DFT results

Q: What does PBEsol+DMFT give for Ta3NbFe4Co4Ga4 (space group P-43m) (at 6 GPa)?
A: The largest persistent d-electron local moment in the paramagnet is 0.531 μ_B, the instantaneous d-shell moment (maximum over sites) is 1.726 μ_B and the quasiparticle mass renormalization is 1.774.

Q: What does DFT-r2SCAN give for Sr4CaAu5 (space group P4/mmm)?
A: The Au 5d orbital occupancy per atom is 9.9 and the occupied Au 5d band center relative to the Fermi level is -4.65 eV.

Task: estimate the r2SCAN+rVV10 result for CsRhSe3U (space group Cmcm, No. 63).
Answer: mean Cs Bader volume 35.0 Å³, mean Rh Bader volume 19.7 Å³, mean U Bader volume 19.3 Å³ and mean Se Bader volume 30.2 Å³

Task: estimate the r2SCAN+rVV10 result for I3NbSe (space group C2/c, No. 15).
Answer: Bader partial charge averaged over Nb sites 1.52 e, Bader partial charge averaged over Se sites -0.27 e and Bader partial charge averaged over I sites -0.42 e

Task: estimate the r2SCAN+rVV10 result for BaGeF6(01-12) deposited on Sr2SnS4(010).
Answer: work of separation 0.51 J m-2, shortest film–substrate distance 2.48 Å and dipole-induced potential shift at the interface 0.36 eV

Q: What does r2SCAN+rVV10 give for I-42d ZnSnAs2(110) on F-43m GaSb(110)?
A: The work of separation is 1.45 J m-2, the shortest film–substrate distance is 2.45 Å and the dipole-induced potential shift at the interface is 0.168 eV.

Q: What does r2SCAN+rVV10 give for Sr2In3Bi3 (space group Pmmm)?
A: The reflectance at 450 nm is 72 %, the reflectance at 550 nm is 73 %, the reflectance at 633 nm is 74 % and the reflectance at 650 nm is 73 %.

Task: estimate the DFT-r2SCAN result for cesium dodecachlorododecaborate (space group R-3, No. 148).
Answer: electron band mass 1.20 mₑ

Q: What does DFT-r2SCAN give for RhSnTe (space group P21/c, No. 14)?
A: The averaged Rh self-IFC is 191 N/m, the averaged Sn self-IFC is 146 N/m and the averaged Te self-IFC is 143 N/m.

Q: What does DFT-r2SCAN give for AsCK2O7P (space group P21/m, No. 11)?
A: The effective mass of electrons along the crystallographic b axis is 0.49 mₑ, the electron effective mass me* at 2° to [101] is 7.0 mₑ and the effective electron mass at 26° to the a direction is 30 mₑ.

Task: estimate the r2SCAN+rVV10 result for CsS(101) deposited on MnSe(100).
Answer: work of separation 0.438 J m-2, shortest film–substrate distance 2.77 Å and dipole-induced potential shift at the interface -3.07 eV

Q: What does DFT-r2SCAN give for AuC2Hf4 (space group Cmcm, No. 63)?
A: The worst-axis ρ0λ is 37.1 ×10⁻¹⁶ Ω m².

Q: What does r2SCAN+U give for CaO6Si2V (space group C2/c, No. 15)?
A: The vibrational free energy at 50 K is 87 meV atom⁻¹, the vibrational free energy at 100 K is 86 meV atom⁻¹, the vibrational free energy at 200 K is 80 meV atom⁻¹, the vibrational free energy at 298 K is 68 meV atom⁻¹, the vibrational free energy at 600 K is -3 meV atom⁻¹ and the vibrational free energy at 1000 K is -148 meV atom⁻¹.

Task: estimate the r2SCAN+rVV10 result for Al4InSb5 (space group Imm2, No. 44).
Answer: elastic constant C11 100 GPa, elastic constant C12 23.1 GPa, elastic constant C13 40.8 GPa, elastic constant C22 101 GPa, elastic constant C23 41.0 GPa and elastic constant C33 82.1 GPa

Task: estimate the DFT-r2SCAN result for AsCdCsO4 (space group P21/m, No. 11).
Answer: r.m.s. amplitude of vibration of cesium parallel to the a axis at 298 K 0.176 Å, r.m.s. amplitude of vibration of cesium parallel to the b axis at 298 K 0.146 Å, u_rms,∥c(Cs, 298 K) 0.122 Å, r.m.s. amplitude of vibration of cadmium parallel to the a axis at 298 K 0.099 Å, r.m.s. amplitude of vibration of cadmium parallel to the b axis at 298 K 0.124 Å and u_rms,∥c(Cd, 298 K) 0.120 Å

Q: What does revTPSS give for Se6SnTaTi (space group P3m1, No. 156) (biaxial ε∥ = -2%, (10-10) plane)?
A: The DOS near EF (about ±0.2 eV) is 0.330 states/eV per atom.

Q: What does TM give for Fe6MoW (space group C2/m, No. 12) (SL with (m, n) = (2, 2))?
A: The DOS near EF (about ±0.4 eV) is 0.823 states/eV per atom, the spin polarization near the Fermi level is 20.55 % and the maximum local spin moment is 2.564 μ_B.

Q: What does vdW-DF-cx give for SeF4 (space group P21) (remark: doubtful: it relaxed to a cell whose proportions differ from the given one's by over 8%)?
A: The lowest zone-center optical phonon frequency (negative if imaginary) is 48.44 cm-1.

Q: What does DFT-r2SCAN give for Al12La4Pd (space group Im-3m, No. 229)?
A: The C_abs/V of a small sphere in water (400–700 nm) is 12 μm²/μm³ and the C_abs/V of a small sphere in water (700–1350 nm) is 4.2 μm²/μm³.

Q: What does vdW-DF3-opt2 give for LiRuSe3 (space group R-3, No. 148)?
A: The DOS near EF (about ±0.2 eV) is 0.811 states/eV per atom.

Task: estimate the DFT-r2SCAN result for Cr3MoV2 (space group Cmmm, No. 65).
Answer: worst-axis ρ0λ 10.2 ×10⁻¹⁶ Ω m² and transport spin polarization -19 %

Q: What does MACE-MPA-0 (machine-learned potential) give for La2Ga2ZnCd (space group P-3m1)?
A: The Voigt–Reuss–Hill shear modulus is 34.15 GPa, the VRH Young's modulus is 83.34 GPa, the C11 is 130.9 GPa, the C12 is 33.92 GPa, the C13 is 36.79 GPa and the C33 is 42.10 GPa.

Task: estimate the r2SCAN+U+rVV10 shifted to the HSE06 gap result for Cl5FeNi (space group C2/c, No. 15).
Answer: calculated absorption onset energy minus bandgap 0.14 eV, optical absorption edge at 10 μm⁻¹ (direct transitions only) 2.96 eV, α_direct at λ = 589 nm 0.00 per μm and theoretical maximum power conversion efficiency of a 0.5 μm thick solar cell from direct absorption 11.1 %

Q: What does r2SCAN+rVV10 give for Ag2Br4Mg (space group I-42m, No. 121)?
A: The energy spacing of the two uppermost valence bands is 0.00 eV.

Task: estimate the DFT-r2SCAN result for Hf2SeZr (space group Cmcm, No. 63).
Answer: DOS near EF (about ±0.4 eV) 0.571 states/eV per atom, Voigt–Reuss–Hill shear modulus 58.43 GPa, VRH Young's modulus 151.7 GPa, Hill-averaged Poisson ratio 0.298, polycrystalline P-wave velocity 4.335 km/s and polycrystalline transverse sound velocity 2.325 km/s

Q: What does B3LYP give for boron antimonide (space group F-43m, No. 216) (structure relaxed at the r²SCAN level)?
A: The calculated bandgap energy is 1.88 eV.

Q: What does r2SCAN+U give for FeO4Pb (space group P2/c, No. 13)?
A: The V/N is 11.5 Å³/atom.

Q: What does DFT-r2SCAN give for AlSb(001) contacted by TaSi2?
A: The areal energy density of the interface is 1.80 J m-2.

Task: estimate the r2SCAN+rVV10 result for a-Ta2O5-SiO2 (molar ratio 52.7:47.3) (remark: a learned potential made the glass; this method failed its lab check; its conductivities tend to be low).
Answer: diffuson thermal conductivity (Allen-Feldman) at 300 K 0.646 W/mK and thermal diffusivity κ/(ρc) at 300 K 0.320 mm²/s

Task: estimate the r2SCAN+SOC result for O6PdPt2Sr (space group Cmmm, No. 65) (remark: The undoped crystal's own electrons and holes change the coefficient by 10 μV/K or more up to 10¹⁸ per cm³ at 300 K, up to 10²⁰ at 600 K and up to 10²⁰ at 900 K, and the second set's often at heavier doping and lower temperature too. Those values hang on the gap, and on giving electrons and holes the same relaxation time. r2SCAN usually makes a gap too narrow. HSE06 gives these bands a gap of 1.67 eV).
Answer: undoped conductivity σ along lattice vector c divided by scattering time τ at 300 K 0.0027 ×10¹⁸ per Ω m s, undoped conductivity σ along lattice vector c divided by scattering time τ at 600 K 0.35 ×10¹⁸ per Ω m s and undoped conductivity σ along lattice vector c divided by scattering time τ at 900 K 2.1 ×10¹⁸ per Ω m s

Task: estimate the PET-OMat-S (machine-learned potential) result for Ba4Bi4InTl3 (space group Cm, No. 8) (remark: without LO-TO splitting).
Answer: highest-frequency Γ mode without LO–TO splitting 104 cm-1

Q: What does DFT-HSE06 give for a Si-on-Al substitution in a-Al20La20O60 (remark: this method failed its lab check; a learned potential made the glass)?
A: The SD of the (+1/-1) level above EV over sites is 0.27 eV.